Simulation summary

monoclinic SnIrS$_{4}$ (space group #12) / r2SCAN+rVV10 / product of resistivity and electron mean free path along the least favourable axis 60.0 ×10⁻¹⁶ Ω m² / charge-current spin polarization P$_{j}$ -16 %
Sc4Ti3O12 (space group P1) / DFT-r2SCAN (remark: signs depend on the cell's orientation) / r$_{11}$ -7.51 pm/V / r$_{31}$ -3.78 pm/V / r$_{21}$ -3.41 pm/V / r$_{62}$ -3.00 pm/V / r$_{12}$ 2.67 pm/V / r$_{33}$ 2.27 pm/V
P63/mmc Pt2Si3(10-10) on Fm-3m MgS(100) / r2SCAN+rVV10 with HSE06 band edges (remark: this method failed a lab check: a barrier's change between two metals on one substrate) / electron Schottky barrier 1.56 eV / hole Schottky barrier 2.27 eV
CGe8Si3 (space group P3m1) / DFT-PBEsol (remark: without LO-TO splitting) / maximum zone-center phonon frequency (no LO-TO splitting) 615 cm⁻¹
orthorhombic Mg$_{4}$CoSn (space group #71) / DFT-r2SCAN / magnitude of m$_{s}$(Co) with SOC 1.39 μB / net μ$_{spin}$ (SOC) 1.05 μB per formula unit
Ti2MnFeIr2Al2 (space group P-4m2) / DFT-r2SCAN / shear elastic modulus 77.4 GPa / Young's modulus E 200 GPa / Poisson's ratio 0.30 / theoretical density 9.61 g cm⁻³ / inverse volume compressibility 163 GPa / A$_{U}$ 2.5
BaMgBiF (space group P4/nmm), (100) surface, ending in BaMgBiF over BaMgBiF, from the bulk band edges / r2SCAN+rVV10 / surface electron affinity χ 2.28 eV
triclinic SrMo$_{2}$(PO$_{4}$)$_{3}$ (space group #2) / r2SCAN+U / rate of change of the top mode's frequency with pressure -0.6 cm-1/GPa / Grüneisen parameter of the highest-frequency mode -0.03 / B$_{0}$ 51 GPa
orthorhombic RbV$_{4}$Cl$_{11}$ (space group #51) / r2SCAN+U+rVV10 / volume per atom 23.4 Å3/atom
monoclinic XeF$_{3}$ (space group #14) / r2SCAN+rVV10 / computed smallest direct gap 3.55 eV / computed SOC-corrected band gap 3.17 eV
C12H12Cl4Cu2N6 (space group C2/c), (001) surface, ending in H over CH, H (out of CuH), C (out of C2H), C, Cl, N, C (out of CCl), CH (out of C2H), Cu (out of CuH), C and NH2Cl / r2SCAN+rVV10 / out-of-plane displacement of outer hydrogen atoms (positive away from the slab centre) 0.21 Å
hexagonal Mo$_{2}$Fe$_{3}$Ni (space group #194) / DFT-r2SCAN / intensity reflection coefficient at 450 nm 63 % / intensity reflection coefficient at 550 nm 63 % / intensity reflection coefficient at 633 nm 63 % / intensity reflection coefficient at 650 nm 63 %
Ba(NO3)Cl (space group Pnma), O vacancy, site 8d at 0.07 0.55 0.35, in equilibrium with the phases into which the crystal would decompose / r2SCAN with HSE06 band edges (remark: further charges may be stable) / formation energy ΔE$_{f}$ with the Fermi level at the center of the bandgap 1.02 eV
Ru$_{2}$B$_{3}$/diamond(110) Schottky junction / DFT-r2SCAN / interface energy E$_{int}$ 4.09 J m-2
tetragonal NaRuBr$_{6}$ (space group #84) / r2SCAN+rVV10 shifted to the HSE06 gap / computed absorption edge offset above E$_{g}$ 0.06 eV / photon energy hν at the 10 per micron onset of direct absorption 1.24 eV / direct optical absorption coefficient α at λ = 589 nm 35 per μm / theoretical maximum power conversion efficiency of a 0.5 μm thick solar cell from direct absorption 31.3 %
A15 Mo$_{3}$Ir(310) slab / DFT-r2SCAN / workfunction 4.40 eV
orthorhombic MgZrPt (space group #62) / DFT-r2SCAN / computed band gap 0.00 eV
orthorhombic Ca$_{3}$In$_{2}$As$_{4}$ (space group #58), V$_{\mathrm{As}}$ center, Wyckoff position 4g (0.26, 0.57, 0), chemical potential limit giving the lowest defect formation energy / r2SCAN+rVV10 with HSE06 band edges / defect formation energy of the +1 charge state for E$_{F}$ at the valence band edge 1.04 eV / defect formation energy of the 0 charge state for E$_{F}$ at the valence band edge 1.41 eV / defect formation energy of the -1 charge state for E$_{F}$ at the valence band edge 1.96 eV
Bi$_{3}$Ba electrode on amorphous HfO$_{2}$ / r2SCAN with HSE06 band edges (remark: a learned potential made the glass; doubtful) / hole Schottky barrier 4.33 eV
hexagonal SrPdAs (space group #187) / DFT-r2SCAN / product of resistivity and electron mean free path along the least favourable axis 575 ×10⁻¹⁶ Ω m²
amorphous Hf2P2O9 on GaSb / DFT-r2SCAN (remark: a learned potential made the glass; this method failed its lab check) / insulator density 4.495 g cm⁻³ / optical permittivity of the dielectric 2.609
In8SbAs7 (space group F-43m), interstitial Ga / a hydrogen-like model (on r2SCAN+rVV10's band mass) (remark: a hydrogen-like estimate) / donor ionization energy 0.00 eV / trap depth of the deepest defect level, relative to the nearest band edge 0.00 eV
orthorhombic LiSn$_{2}$Br$_{6}$ (space group #58) / r2SCAN+rVV10 / Fermi-level DOS projected onto Sn 5s orbitals (per eV per Sn atom) 0.48 / Fermi-level DOS projected onto Sn 5p orbitals (per eV per Sn atom) 0.043 / Fermi-level DOS projected onto Br 4p orbitals (per eV per Br atom) 0.29
tetragonal ZrCo$_{4}$Zn$_{8}$ (space group #139) / DFT-r2SCAN / CIELAB lightness L* 77 / a* value 3 / yellowness (b*) 1 / CIE 1976 a,b chroma 4